Calculated properties

We ran DFT-PBEsol on Ge2SiN4 (Cc) and found that its unit cell volume (Z = 4) is 299.7 Å³ and its volume per atom is 10.70 Å³.